1. Al$_2$SSe$_2$ in No. 12: r²SCAN+rVV10 exfoliation energy 15.7 meV/Å^2, exfoliation energy per atom 36 meV atom⁻¹, monolayer E$_{vac}$ − E$_{VBM}$ 6.55 eV, electron affinity (EA) of a single layer 3.96 eV
2. C4H5DyN2O7S in P21/c: r²SCAN+rVV10 (remark: 4f levels left out) exfoliation energy 55.0 meV/Å^2, exfoliation energy per atom 53 meV atom⁻¹, exfoliation energy of the unrelaxed monolayer 68.5 meV/Å^2, monolayer E$_{vac}$ − E$_{VBM}$ 4.55 eV, monolayer thickness t (top to bottom atomic plane) 12.61 Å
3. Te$_5$Ti in No. 63: vdW-DF3-opt2 exfoliation energy 19.19 meV/Å^2
4. Br$_6$Cl$_2$Fe$_2$Ni in No. 147: r²SCAN+U+rVV10 exfoliation energy 11.8 meV/Å^2, exfoliation energy per atom 39 meV atom⁻¹, monolayer E$_{vac}$ − E$_{VBM}$ 7.90 eV, electron affinity (EA) of a single layer 5.95 eV